Calculated properties

formula & space group & system & method & result \\
\hline
SiSe2 & I-42d & - & r²SCAN+rVV10 & constant-volume heat capacity (Cv, 50 K) 23.1 J/(mol K); constant-volume heat capacity (Cv, 100 K) 40.8 J/(mol K); constant-volume heat capacity (Cv, 200 K) 58.8 J/(mol K); constant-volume heat capacity (Cv, 298 K) 66.3 J/(mol K); constant-volume heat capacity (Cv, 600 K) 72.3 J/(mol K); constant-volume heat capacity (Cv, 1000 K) 73.8 J/(mol K) \\
Ti$_{2}$CoPt & P2/m, #10 & - & r2SCAN meta-GGA & energy above the convex hull 69 meV atom⁻¹; cohesive energy (E$_{coh}$) 5.58 eV per atom; electronic density of states at the Fermi level N(E$_{F}$) 0.60 per eV per atom; unenhanced Sommerfeld coefficient γ 5.68 mJ/(mol K²); volumetric mass density 10.05 g cm⁻³; formation energy per atom including spin-orbit coupling -0.634 eV per atom \\
CuAuIn$_{2}$Te$_{4}$ & I$\bar{4}$, #82 & - & r²SCAN+rVV10 & constant-volume heat capacity (Cv, 50 K) 100.8 J/(mol K); constant-volume heat capacity (Cv, 100 K) 159.2 J/(mol K); constant-volume heat capacity (Cv, 200 K) 188.0 J/(mol K); constant-volume heat capacity (Cv, 298 K) 193.6 J/(mol K); constant-volume heat capacity (Cv, 600 K) 198.4 J/(mol K); constant-volume heat capacity (Cv, 1000 K) 199.2 J/(mol K) \\
Mg$_{3}$Pd$_{3}$Ga$_{2}$ & Cmcm, #63 & - & r2SCAN meta-GGA & energy above the convex hull 50 meV atom⁻¹; cohesive energy (E$_{coh}$) 3.47 eV per atom; electronic density of states at the Fermi level N(E$_{F}$) 0.31 per eV per atom; unenhanced Sommerfeld coefficient γ 5.76 mJ/(mol K²); volumetric mass density 6.48 g cm⁻³ \\
NbPd$_{2}$ & Immm, #71 & - & PBEsol+DMFT & electronic specific-heat coefficient γ 4.461 mJ/(mol K²) \\
CoPtO2 & R-3m & - & r²SCAN+U & gravimetric heat capacity (T = 300 K) 0.246 J g⁻¹ K⁻¹; electronic contribution to the heat capacity 0.4 J/(mol K) \\
TiNbNi & Ima2 & - & r2SCAN meta-GGA & energy above the convex hull 36 meV atom⁻¹; cohesive energy (E$_{coh}$) 5.49 eV per atom; electronic density of states at the Fermi level N(E$_{F}$) 0.99 per eV per atom; unenhanced Sommerfeld coefficient γ 6.99 mJ/(mol K²); volumetric mass density 7.33 g cm⁻³ \\
Sr2Ir2Sn & C2/c & - & r2SCAN meta-GGA & energy above the convex hull 0.0 meV atom⁻¹; cohesive energy (E$_{coh}$) 4.77 eV per atom; electronic density of states at the Fermi level N(E$_{F}$) 0.19 per eV per atom; unenhanced Sommerfeld coefficient γ 2.25 mJ/(mol K²); volumetric mass density 9.09 g cm⁻³; formation energy per atom including spin-orbit coupling -0.537 eV per atom \\
TlMn$_{3}$Br$_{8}$ & R$\bar{3}$m, #166 & - & r²SCAN+U+rVV10 & energy above the convex hull 52 meV atom⁻¹; electronic density of states at the Fermi level N(E$_{F}$) 0.26 per eV per atom; unenhanced Sommerfeld coefficient γ 7.3 mJ/(mol K²); volumetric mass density 4.89 g cm⁻³; formation energy per atom including spin-orbit coupling -1.060 eV per atom \\
CaCuAl$_{2}$ & Cmcm, #63 & - & r2SCAN meta-GGA & energy above the convex hull 0.0 meV atom⁻¹; cohesive energy (E$_{coh}$) 3.65 eV per atom; electronic density of states at the Fermi level N(E$_{F}$) 0.36 per eV per atom; unenhanced Sommerfeld coefficient γ 3.36 mJ/(mol K²); volumetric mass density 3.41 g cm⁻³ \\
NiMn$_{3}$(PO$_{4}$)$_{4}$ & Pm, #6 & - & r²SCAN+U & energy above the convex hull 40 meV atom⁻¹; electronic density of states at the Fermi level N(E$_{F}$) 0.13 per eV per atom; unenhanced Sommerfeld coefficient γ 7.4 mJ/(mol K²); volumetric mass density 3.78 g cm⁻³ \\
Ba$_{3}$EuRu$_{2}$O$_{9}$ & P6$_{3}$/mmc, #194 & - & r2SCAN meta-GGA & energy above the convex hull 0.0 meV atom⁻¹; cohesive energy (E$_{coh}$) 5.48 eV per atom; electronic density of states at the Fermi level N(E$_{F}$) 0.37 per eV per atom; unenhanced Sommerfeld coefficient γ 13.1 mJ/(mol K²); volumetric mass density 6.71 g cm⁻³ \\
Co$_{2}$TaO$_{6}$ & P$\bar{3}$1m, #162 & double counting: following, bands: pbesol, kelvin: 600 & PBEsol+DMFT at 600 K & proportion of states on the magnetic ions at the poorer edge of the DMFT band gap, defined as 0 if the gap is absent or set by a broad band 0.00 %; electronic heat capacity coefficient by DMFT 48.6 mJ/(mol K²) \\
Ga3Al2 & P-1 & - & r2SCAN meta-GGA & energy above the convex hull 114 meV atom⁻¹; cohesive energy (E$_{coh}$) 3.03 eV per atom; electronic density of states at the Fermi level N(E$_{F}$) 0.36 per eV per atom; unenhanced Sommerfeld coefficient γ 4.25 mJ/(mol K²); volumetric mass density 5.15 g cm⁻³ \\
rocksalt scandium monosulfide (ScS) & Fm$\bar{3}$m, #225 & at: L & r²SCAN, harmonic, at constant volume & harmonic heat capacity at 298 K by r2SCAN 44.8 J/(mol K) \\
Mg$_{7}$TiH$_{16}$ & Fm$\bar{3}$m, #225 & - & r2SCAN meta-GGA & energy above the convex hull 82 meV atom⁻¹; cohesive energy (E$_{coh}$) 2.47 eV per atom; electronic density of states at the Fermi level N(E$_{F}$) 0.03 per eV per atom; unenhanced Sommerfeld coefficient γ 1.9 mJ/(mol K²); volumetric mass density 1.90 g cm⁻³ \\